First-principles data

- hexagonal LiTaO2 (P63/mmc, no. 194): DFT-HSE06 theoretical least direct gap 2.72 eV, theoretical band gap with spin-orbit coupling 2.48 eV, density 9.66 g/cm³, energy above competing phases -30 meV/atom